When SrZr4N5 (C2/m) is calculated with DFT (r2SCAN), the density is 6.69 g/cm³, the cohesive energy is 6.58 eV/atom and the states at Fermi level is 0.242 per eV per atom.